First-principles data

formula, space group, method, largest shear thickness coupling k2 [%], largest clamped film e31f [C/m²], largest harvesting figure [GPa]
orthorhombic Zn(NH3)CO3, Pna21, r2SCAN+rVV10 and r2SCAN, 6.0, 0.21, 1.1
tetragonal GaAgSiS4, I-4, DFT (r2SCAN), 2.7, 0.29, 1.1
orthorhombic GeF2, P212121, r2SCAN+rVV10 and r2SCAN, 7.3, 0.56, 1.6
orthorhombic AlLi3GeO5, Pna21, DFT (r2SCAN), 10.7, 0.71, 7.4
orthorhombic strontium zinc tin sulfide (Sr2ZnSnS5), Cmc21, DFT (r2SCAN), 2.9, 0.42, 1.2
monoclinic CdCu2GeSe2S2, C2, DFT (r2SCAN), 0.7, 0.20, 0.3
ZnInGaTe2Se2, P1, r2SCAN+rVV10 and r2SCAN, 1.1, 0.17, 0.3
hexagonal lanthanum iron indium sulfide (La3FeInS7), P63, r2SCAN and HSE06, 8.8, 0.80, 3.3
trigonal thallium vanadium oxide (Tl3V5O14), P31m, DFT (r2SCAN), 9.7, 0.48, 1.2
tetragonal Be2Y2SiO7, P-421m, DFT (r2SCAN), 2.8, 0.57, 3.2
orthorhombic RhPS, Pca21, DFT (r2SCAN), 0.2, 0.25, 0.37
hexagonal strontium tin oxide (Sr2Sn3O8), P63mc, DFT (r2SCAN), 3.8, 0.42, 2.7
langasite-type HfGa5La3O14, -, DFT (r2SCAN), 0.9, 0.50, 1.5
tetragonal AgSiBO4, I-4, DFT (r2SCAN), 0.7, 0.31, 1.6
monoclinic Zr3O3N2, Cm, DFT (r2SCAN), 0.3, 0.26, 0.37
hexagonal lanthanum beryllium indium sulfide (La3BeInS7), P63, DFT (r2SCAN), 7.4, 0.70, 3.0